Computed values

Compound & Symmetry & Theory & Result \\
\hline
AlNb₂W₃ & R-3m & DFT-HSE06 & volume of the conventional unit cell (hexagonal axes, 18 atoms) 301.8 Å³ \\
Y7Cu16Sc8BTe32 & Cm & HSEsol & volume of the conventional unit cell 3380 Å³; number of formula units Z 2 \\
1T-tantalum carbosulfide & - & r2SCAN+D3(BJ) & volume of the conventional unit cell 79.28 Å³; number of formula units Z 1; volume per atom 15.86 Å³ \\
Mg₆SSeTe₄ & C2 & DFT-HSE06 & volume of the conventional unit cell (Z = 2) 568.0 Å³ \\
Br₄Cs₂F₂KMo & I4/mmm & DFT-PBEsol & volume of the conventional unit cell 606.3 Å³; number of atoms in the cell 20 \\
Mg₅S₃Se₂ & Cm & DFT (LDA) & volume of the conventional unit cell 465.3 Å³; number of formula units Z 2 \\
Hf₇O₃₂RuZn₁₆ & C2/m & r2SCANh & volume of the conventional unit cell (Z = 2) 1404 Å³ \\
NiAs-type nickel monotelluride & P6₃/mmc & DFT-r2SCAN & volume of the conventional unit cell (Z = 2) 73.96 Å³ \\
δ-dinickel silicide & - & PET-OMAD-S (machine-learned potential) & volume of the conventional unit cell (Z = 4) 127.6 Å³; volume per atom 10.64 Å³ \\
C₄Hf₃Zr & Pmmm & AM05 & volume of the conventional unit cell 98.30 Å³; number of formula units Z 1 \\
dinickel boride & I4/mcm & HSE12s & volume of the conventional unit cell (Z = 4) 101.0 Å³ \\
Mg₂S₃Se₂Zn₃ & R3m & r2SCAN+rVV10+SOC & volume of the conventional unit cell (hexagonal axes) 654.4 Å³; number of atoms in the cell 30; volume per atom 21.81 Å³ \\